Calculated properties

* Nb2Si (Pnma): DFT (r2SCAN) modulus of rigidity 112 GPa, E-modulus 282 GPa, lateral contraction ratio ν 0.26, mass per unit volume 7.18 g/cc, bulk modulus 197 GPa, universal anisotropy 0.33
* α-LiNH2 (I-4): DFT (r2SCAN) (remark: signs depend on the cell's orientation) piezoelectric modulus d14 7.5 pC/N, piezoelectric modulus d15 -7.9 pC/N, piezoelectric modulus d31 0.2 pC/N, piezoelectric modulus d36 -8.9 pC/N
* In3BN4 (P-43m): GFN1-xTB (tight binding) lowest optical phonon frequency at Γ (imaginary shown as negative) 100.2 cm-1
* NbFeSb(110) with a NbSi2(0001) overlayer: r²SCAN+rVV10 (remark: this method failed a lab check: work of separation) interfacial work of separation 3.38 J/m^2
* orthorhombic IrV, +2.4% strain along the [010] axis, no transverse cell relaxation: AM05 mean density of states in a window of roughly ±0.2 eV centred on E_F 0.734 states/eV per atom, average Fermi velocity 2.484 10⁵ m/s
* NbCuO3(001) (C2/m), terminated by a half-occupied layer of Cu, with O beneath, from the bulk band edges: DFT (r2SCAN) surface electron affinity 4.57 eV
* HoCuS2 (Pnma): DFT (r2SCAN) mean vibrational wavenumber of the Ho sublattice 104 cm-1, mean vibrational wavenumber of the Cu sublattice 102 cm-1, mean vibrational wavenumber of the S sublattice 249 cm-1
* Be2BaN2 (I4/mcm): r²SCAN, from the elastic constants polycrystalline P-wave velocity V_P 6.47 km/s, v_t (polycrystal) 3.75 km/s, Θ_D (elastic) 500 K
* Cd2Ra2P3 (C2/m): r²SCAN+rVV10 E_form -0.81 eV per atom
* KInBr4 (Pnna): r²SCAN+rVV10 electron effective mass m_n* (density of states) 0.45 m_0, CB effective density of states at room temperature 7.5e+18 cm⁻³, energy difference between the first and second conduction bands 0.26 eV, hole effective mass m_p* 6.4 m_0, density-of-states mass m_d* for holes 6.5 m_0, VB effective density of states at room temperature 4.2e+20 cm⁻³
* Si0.65Sr0.35O1.65 glass: a learned potential ρ_mass 3.134 g/cc, atomic number density 66.401 atoms/nm³, coordination number averaged over all cations 4.969
* PbSrO2 (P4mm): DFT-LDA maximum zone-centre vibrational frequency of the computational cell 445.3 cm-1